Simulation summary

With DFT (r2SCAN), we obtain for orthorhombic Ca4IrZn3 (Pmm2) a DOS at EF with SOC of 0.60 per eV per atom and a cohesion energy calculated with SO coupling of 2.70 eV/atom. With DFT (r2SCAN), we obtain for orthorhombic ScMn3Pt4 (Pmma) a DOS at EF with SOC of 0.39 per eV per atom and a cohesion energy calculated with SO coupling of 5.12 eV/atom. Calculations on monoclinic Rh4SnAs3 (Pm) with DFT (r2SCAN) yield a DOS at EF with SOC of 0.43 per eV per atom. Calculations on BaPt4Ga2 (P42/mnm) with DFT (r2SCAN) yield a DOS at EF with SOC of 0.48 per eV per atom. Calculations on Ta2Pt9Ag (P4/mmm) with DFT (r2SCAN) yield a DOS at EF with SOC of 0.44 per eV per atom. With r²SCAN+rVV10, we obtain for CsTl2ZrBr8 (P2/m) a DOS at EF with SOC of 0.05 per eV per atom. Calculations on cubic RhIrCuGa (F-43m) with DFT (r2SCAN) yield a DOS at EF with SOC of 0.79 per eV per atom. With DFT (r2SCAN), we obtain for hexagonal Sc6PtAs2 (P-62m) a DOS at EF with SOC of 0.63 per eV per atom. With DFT (r2SCAN), we obtain for monoclinic TiPd4Sn (C2/m) a DOS at EF with SOC of 0.52 per eV per atom. With DFT (r2SCAN), we obtain for orthorhombic TiTaCo (Fddd) a DOS at EF with SOC of 0.97 per eV per atom and a cohesion energy calculated with SO coupling of 5.75 eV/atom. With DFT (r2SCAN), we obtain for hexagonal CaPt3B (P-6m2) a DOS at EF with SOC of 0.15 per eV per atom and a cohesion energy calculated with SO coupling of 5.51 eV/atom. With DFT (r2SCAN), we obtain for tetragonal Li2Mg2IrAuIn2 (P-4m2) a DOS at EF with SOC of 0.36 per eV per atom. With DFT (r2SCAN), we obtain for tetragonal Ca2Rh3CuSb4 (P-4m2) a DOS at EF with SOC of 0.48 per eV per atom. Calculations on orthorhombic TaRhP (Pnma) with DFT (r2SCAN) yield a DOS at EF with SOC of 0.56 per eV per atom and a cohesion energy calculated with SO coupling of 6.24 eV/atom. Calculations on tetragonal Mn2Pd9Te (P4/mmm) with DFT (r2SCAN) yield a DOS at EF with SOC of 0.74 per eV per atom. With DFT (r2SCAN), we obtain for tetragonal CaPdPtSi2 (I-4m2) a DOS at EF with SOC of 0.49 per eV per atom. Calculations on tetragonal Y2IrSn (P4/mmm) with DFT (r2SCAN) yield a DOS at EF with SOC of 0.64 per eV per atom. With DFT (r2SCAN), we obtain for tetragonal Y3Pt2Zn (P4/mmm) a DOS at EF with SOC of 0.53 per eV per atom and a cohesion energy calculated with SO coupling of 4.97 eV/atom. Calculations on tetragonal LaAuSb2 (I4/mmm) with r²SCAN+rVV10 yield a DOS at EF with SOC of 0.24 per eV per atom. Calculations on tetragonal Ni5SnS2 (I4/mmm) with r²SCAN+rVV10 yield a DOS at EF with SOC of 0.41 per eV per atom. Calculations on monoclinic Hf2ZrNiPd3As4 (Pm) with DFT (r2SCAN) yield a DOS at EF with SOC of 0.10 per eV per atom. Calculations on hexagonal Hf6FeAl2 (P-62m) with DFT (r2SCAN) yield a DOS at EF with SOC of 0.86 per eV per atom and a cohesion energy calculated with SO coupling of 5.59 eV/atom. Calculations on orthorhombic MoIr5 (Cmmm) with DFT (r2SCAN) yield a DOS at EF with SOC of 0.68 per eV per atom. With DFT (r2SCAN), we obtain for C15 HfCr2 a DOS at EF with SOC of 0.47 per eV per atom and a cohesion energy calculated with SO coupling of 4.25 eV/atom. With DFT (r2SCAN), we obtain for MoPdPt4 (C2/m) a DOS at EF with SOC of 1.04 per eV per atom. With DFT (r2SCAN), we obtain for hexagonal Hf4GaGeC2 (P-6m2) a DOS at EF with SOC of 0.31 per eV per atom. With DFT (r2SCAN), we obtain for cubic Zr3AuN (Pm-3m) a DOS at EF with SOC of 0.59 per eV per atom. With DFT (r2SCAN), we obtain for IrIn (C2/m) a DOS at EF with SOC of 0.53 per eV per atom. With DFT (r2SCAN), we obtain for hexagonal ordered LaCuSn0.5Si0.5 (P-6m2) a DOS at EF with SOC of 0.38 per eV per atom. With DFT (r2SCAN), we obtain for LaTa2Co9 (R-3m) a DOS at EF with SOC of 0.95 per eV per atom and a cohesion energy calculated with SO coupling of 5.02 eV/atom. With r²SCAN+rVV10, we obtain for cubic FrAgCl3 (Pm-3m) a DOS at EF with SOC of 0.26 per eV per atom. Calculations on orthorhombic Ca4IrGa3 (Pmm2) with DFT (r2SCAN) yield a DOS at EF with SOC of 0.55 per eV per atom.